DFT results

Task: estimate the PBE result for NbZrO₄ (P4/mmm, no. 123).
Answer: unit cell volume 65.35 Å³ and number of atoms in the cell 6

Task: estimate the PBEsol result for pyrochlore cadmium pyroantimonate.
Answer: unit cell volume 1103 Å³ and number of formula units Z 8

Q: What does r2SCAN give for Al₂Lu₆N (Fm-3m, no. 225)?
A: The unit cell volume (36 atoms) is 797.1 Å³ and the volume per atom is 22.14 Å³.

Q: What does r2SCAN give for Al₂Mn₃ (P4₁32, no. 213)?
A: The unit cell volume is 292.4 Å³, the number of formula units Z is 4 and the volume per atom is 14.62 Å³.

Task: estimate the r2SCAN+rVV10 result for MnLaC (P4/nmm, no. 129).
Answer: unit cell volume (Z = 2) 104.5 Å³ and volume per atom 17.42 Å³

Q: What does PBEsol give for Lu2ScAlO6 (C2/m)?
A: The unit cell volume (20 atoms) is 219.6 Å³.

Q: What does PET-OMat-S (machine-learned potential) give for TaMnIr2 (P4/mmm)?
A: The unit cell volume is 58.87 Å³, the number of atoms in the cell is 4 and the volume per atom is 14.72 Å³.

Task: estimate the r2SCAN result for RhGaAl (F-43m).
Answer: unit cell volume 198.4 Å³ and number of formula units Z 4

Task: estimate the HSE06+D3 result for C5H4O3N4 (P1).
Answer: unit cell volume (Z = 1) 153.4 Å³

Task: estimate the PBEsol result for In₅Au₃Co₃Pd (P3m1, no. 156).
Answer: unit cell volume (Z = 1) 224.0 Å³

Q: What does HSE06 give for hexagonal perovskite Nb₄Ba₅O₁₅?
A: The unit cell volume (Z = 1) is 343.2 Å³.

Q: What does r2SCAN give for Ni₂CrIn₃O₆ (C2/m, no. 12)?
A: The unit cell volume (Z = 2) is 295.3 Å³.

Q: What does r2SCAN+U+rVV10 give for Fe₂MgBr₈ (C2/m, no. 12)?
A: The unit cell volume is 667.3 Å³ and the number of atoms in the cell is 22.

Q: What does r2SCAN+rVV10 give for C₁₂H₁₈N₄O₆ (P2₁/c, no. 14)?
A: The unit cell volume is 719.2 Å³, the number of formula units Z is 2 and the volume per atom is 8.990 Å³.

Q: What does r2SCAN+rVV10 give for HBO2 (Iba2)?
A: The unit cell volume is 216.0 Å³ and the number of atoms in the cell is 32.

Task: estimate the HSE06 result for SnSO₄ (stannous sulfate) (Pnma, no. 62).
Answer: unit cell volume 414.5 Å³, number of atoms in the cell 24 and volume per atom 17.27 Å³